ZnCs3Br5 [I4/mcm]
functional: r2SCAN+rVV10
phonon entropy at 50 K: 123.3 J/(mol K)
phonon entropy at 100 K: 244.8 J/(mol K)
phonon entropy at 200 K: 387.9 J/(mol K)
phonon entropy at 298 K: 475.2 J/(mol K)
phonon entropy at 600 K: 630.0 J/(mol K)
phonon entropy at 1000 K: 744.3 J/(mol K)

CoMnGe [Ima2]
functional: r2SCAN
distance to the convex hull: 0.0 meV atom⁻¹
atomisation energy per atom: 4.19 eV atom⁻¹
N(EF): 0.29 per eV per atom
γ_band: 2.04 mJ/(mol K²)
calculated density: 7.97 g cm⁻³

SnTiZr [I4/mmm], (100)-oriented surface, 7.9 Å thick
functional: PBEsol+DMFT
electronic specific-heat coefficient γ: 21.354 mJ/(mol K²)

TaMnPt6 [P4/mmm]
functional: r2SCAN
distance to the convex hull: 12 meV atom⁻¹
atomisation energy per atom: 6.34 eV atom⁻¹
N(EF): 0.46 per eV per atom
γ_band: 8.64 mJ/(mol K²)
calculated density: 19.03 g cm⁻³
formation energy with SOC: -0.661 eV atom⁻¹